Computed values

Task: estimate the DFT-r2SCAN result for HoBCO (Ba2HoCu3O7).
Answer: largest local spin moment inside an atomic sphere, neglecting 4f moments 0.43 Bohr magnetons

Task: estimate the DFT-r2SCAN result for Dy2Mn12P7 in P-6.
Answer: largest local spin moment inside an atomic sphere, neglecting 4f moments 3.73 Bohr magnetons

Task: estimate the DFT-r2SCAN result for Sm2Mn3Sb4S12 in P-1.
Answer: largest local spin moment inside an atomic sphere, neglecting 4f moments 4.24 Bohr magnetons